DFT results

* 3C-carborundum, P–B complex (P_Si–B_Si): HSE E_b (> 0 is attractive) for E_F at the VBM 0.11 eV, E_b (> 0 is attractive) for E_F at midgap 0.51 eV, E_b (> 0 is attractive) for E_F at the CBM 0.51 eV, E_b (> 0 is attractive) for neutral defects 2.34 eV
* zircon-type ZrSiO₄, P-on-Si substitution (P_Si): HSE (remark: some electrons of P_Si(-3) may be the host's own; shallow levels aren't counted) most negative stable charge state -3 e
* Y₂FeCo₃ (P6₃/mmc): r2SCAN+SOC orbital moment of Co for c-axis magnetisation 0.100 Bohr magnetons, orbital contribution to the Co magnetic moment with spins oriented along the a axis 0.097 Bohr magnetons
* Sr2CeBiO6 (P21/c): r²SCAN absorptive part of the interband relative permittivity at 0.5 eV 0.00, absorptive part of the interband relative permittivity at 0.75 eV 0.00, absorptive part of the interband relative permittivity at 1 eV 0.01, absorptive part of the interband relative permittivity at 1.25 eV 0.18, absorptive part of the interband relative permittivity at 1.5 eV 2.2, absorptive part of the interband relative permittivity at 2 eV 5.2